HSE06 hybrid DFT run on CsAs2Se3 [Pnma], Cl(Se), crystallographic site 4c, frac. coords. [0.09, 0.25, 0.59] finished: (1+/0) charge transition level above the VBM = 1.32 eV, (1+/0) charge transition level below the CBM = 0.76 eV, (0/1-) charge transition level above the VBM = 1.34 eV, (0/1-) charge transition level below the CBM = 0.74 eV
r²SCAN+rVV10 with HSE06 band edges run on Ca2BiF [P2_1/c], V(Ca), 4e Wyckoff site, (x, y, z) = (0.04, 0.24, 0.38) (remark: further charges may be stable) finished: photoluminescence linewidth at room temperature for recombination of a conduction-band electron with the defect in charge state -1 = 0.38 eV
r2SCAN meta-GGA run on Zn3Ti2O7 [Cmc2_1] finished: B/G ratio = 2.22, longitudinal wave speed cL = 7.05 km s⁻¹, S-wave velocity VS = 3.74 km s⁻¹, average sound speed v_avg = 4.18 km s⁻¹, Debye temperature = 574 K, κph,min = 1.7 W/(m K)
r2SCAN meta-GGA run on Tb5Si3C [P63/mcm] finished: colour parameter L* = 74, CIE a* = -5, yellowness (b*) = 3, CIELAB chroma C* = 6
r²SCAN+rVV10 run on Sc2Au3P4 [Cm] finished: formation energy from the elements = -0.70 eV atom⁻¹
r²SCAN + spin-orbit coupling run on rubidium perchlorate [Pnma], CB electrons finished: absolute Seebeck coefficient S(T = 600 K) at doping level N = 1e+18 cm⁻³ = -511 uV/K, absolute Seebeck coefficient S(T = 600 K) at doping level N = 1e+19 cm⁻³ = -315 uV/K, absolute Seebeck coefficient S(T = 600 K) at doping level N = 1e+20 cm⁻³ = -137 uV/K
PET-MAD-S 1.6 (machine-learned potential) run on calcium metaniobate [C2/m] finished: lowest optical phonon frequency at Γ (imaginary shown as negative) = 137.1 cm⁻¹, κl,avg (300 K) = 6.573 W/(m K), lattice thermal conductivity (κxx + κyy + κzz)/3 at room temperature with one isotope per element = 6.589 W/(m K)
r2SCAN meta-GGA run on non-crystalline Co90B10 (at.%) (remark: a learned potential made the glass; some cells are partly ordered; this method failed its lab check) finished: lattice component of the thermal conductivity at room temperature = 0.97 W/(m K)
r2SCAN meta-GGA run on Pd7Cu4Au [P-3m1] finished: ε″ (interband, 3 eV) = 11, ε″ (interband, 5 eV) = 5.6
r2SCAN meta-GGA run on SrLuGe4N7 [P6_3mc] finished: density-of-states mass of conduction electrons = 0.26 m_e, 300 K effective density of conduction-band states NC = 3.4e+18 cm^-3, energy difference between the first and second conduction bands = 0.66 eV, hole effective mass = 2.3 m_e, mdh* = 6.1 m_e, effective density of states for holes at room temperature = 3.8e+20 cm^-3
r2SCAN meta-GGA run on AgLaPt2Al2 [P-3m1], on the lattice of MgLaPt2Al2 finished: density of states within about 0.2 eV of the Fermi energy = 0.513 states/eV per atom
HSE06 hybrid DFT run on La2GaN3 [C2/c], (001) surface plane, outermost layer N, subsurface La, from the bulk band edges finished: surface EA = 1.96 eV